DFT results

Crystal; Symmetry; Functional; Total spin moment [μB/formula unit]
Pd4Sn; I4/m; r²SCAN; 0.00